| Crystal | Space group | System | Functional | Remark | Result |
|---|---|---|---|---|---|
| LiSrBO3 | P21/c | - | MS2 | - | formation enthalpy -2.7 eV/atom |
| SrRh2O4 | Pnma | - | r2SCAN meta-GGA | - | bulk modulus 191 GPa |
| MgAg2Cu | Fm-3m | (110) facet, 4.4 Å film | DFT (PBEsol) | doubtful: the k-mesh, or the interpolation on it, may be too coarse | vacuum work function 4.2 eV |
| K2Cu2ZrTe4 | C222 | - | r2SCAN+rVV10 | - | energy spacing of the two uppermost valence bands 0.59 eV |